DFT results

Crystal	Symmetry	Theory	Result
Zn4HfS6	P2/m	r2SCAN+rVV10	unit cell volume 458.0 Å³; number of atoms in the cell 22; volume per atom 20.82 Å³
orthorhombic Er2Al3N5	Cmc21, no. 36	r2SCAN meta-GGA	volume of the unit cell (Z = 4) 481.6 Å³
hexagonal GaP	P63mc, no. 186	r2SCAN meta-GGA	cell volume (16 atoms) 324.0 Å³
monoclinic Ca2AmNbO6	Pc, no. 7	r2SCAN meta-GGA	conventional cell volume (Z = 2) 267.2 Å³
cubic CuAl3	Pm-3m, no. 221	EAM (force field)	volume of the unit cell 62.25 Å³; number of atoms in the cell 4; volume per atom 15.56 Å³
Ba3SrSn2O8	Amm2	rigid-ion Morse (force field)	conventional cell volume 449.4 Å³; number of formula units Z 2
tetragonal BaSrS3	I41md, no. 109	r2SCAN meta-GGA	unit cell volume 553.6 Å³; number of atoms in the cell 20; volume per atom 27.68 Å³
V2CP MAX phase	-	r2SCAN meta-GGA	cell volume 88.28 Å³; number of atoms in the cell 8
triclinic Na2MgGe5	P1, no. 1	r2SCAN meta-GGA	unit cell volume 177.8 Å³; number of formula units Z 1; volume per atom 22.23 Å³
cubic K2NbSbO6	Fm-3m, no. 225	HSE06 hybrid DFT	conventional cell volume (40 atoms) 499.2 Å³; volume per atom 12.48 Å³
1T-VS2	P-3m1, no. 164	rev-vdW-DF2	conventional cell volume (3 atoms) 50.13 Å³
rhombohedral ThCl	R-3m, no. 166	optB86b-vdW	unit-cell volume (hexagonal axes) 365.3 Å³; number of formula units Z 6
LiGe2BrCl2	P-3m1	r2SCAN+D4	volume of the unit cell 322.3 Å³; number of formula units Z 2
monoclinic NiFeSe4	P21/c, no. 14	r2SCAN meta-GGA	cell volume 205.8 Å³; number of formula units Z 2
Li3Pd2	R-3m	DFT (PBEsol)	cell volume V (hexagonal axes) 215.9 Å³; number of formula units Z 3
LiAl2VN4	I-42m	r2SCAN meta-GGA	cell volume V 169.9 Å³; number of formula units Z 2
trigonal ordered In0.5Al0.5N	P3m1, no. 156	PET-OMat-S (machine-learned potential)	conventional cell volume 53.00 Å³; number of atoms in the cell 4; volume per atom 13.25 Å³
rhombohedral CePbGa2O6	R32, no. 155	DFT (PBE)	unit cell volume (hexagonal axes) 363.4 Å³; number of formula units Z 3; volume per atom 12.11 Å³
tetragonal BaIn6Ga2	P4/mmm, no. 123	MS-B86bl	unit cell volume 237.2 Å³; number of atoms in the cell 9
rhombohedral TlSnBr3	R3c, no. 161	DFT (PBEsol)	unit-cell volume (hexagonal axes, 30 atoms) 1086 Å³; volume per atom 36.19 Å³
rhombohedral Y8PdGe3Te4	R-3m, no. 166	r2SCAN+rVV10	unit cell volume (hexagonal axes) 1306 Å³; number of formula units Z 3
orthorhombic Cu2ZnSnS2Te2	Fmm2, no. 42	MACE-MPA-0 (machine-learned potential)	volume of the unit cell 794.0 Å³; number of formula units Z 4
tetragonal Sc2NiPd	P4/mmm, no. 123	HISS	cell volume (Z = 1) 67.36 Å³
tetragonal SrZnO2	P4/mmm, no. 123	DFT (PBEsol)	unit cell volume (4 atoms) 54.49 Å³
InGa3AlSb5	R3m	PET-OMAD-S+D3(BJ) (machine-learned potential)	cell volume V (hexagonal axes, 30 atoms) 863.2 Å³
zinc-blende CdTe	-	r2SCAN meta-GGA	unit cell volume 282.0 Å³; number of formula units Z 4
orthorhombic BaAuAs	Cmcm, no. 63	MACE-MPA-0 (machine-learned potential)	unit cell volume 337.9 Å³; number of formula units Z 4; volume per atom 28.16 Å³
InSb	P4/nmm	DFT-LDA	volume of the conventional unit cell (Z = 2) 109.5 Å³
tetragonal Mg2GeZnO4	P4mm, no. 99	SevenNet-l3i5 (machine-learned potential)	unit cell volume 98.20 Å³; number of formula units Z 1
BaZn2O3	Pna21	r2SCAN meta-GGA	unit-cell volume (24 atoms) 354.5 Å³; volume per atom 14.77 Å³
monoclinic AlSn3C3N	Pm, no. 6	DFT-LDA	cell volume (Z = 1) 114.0 Å³
Hg2SSe	I-42d	MACE-MPA-0 (machine-learned potential)	cell volume V 464.4 Å³; number of formula units Z 4